Computed values

* L21 AlCo2Mn: DFT-r2SCAN total spin moment 4.14 μB per formula unit
* Au3Co (#123): optB86b-vdW+SOC (remark: not the ground state) total spin moment 1.82 μB per formula unit
* Np3CuK4O12 (#139): DFT-r2SCAN total spin moment 2.0 μB per formula unit
* Cs2S (Fm-3m): r²SCAN+rVV10 total spin moment 0.00 μB per formula unit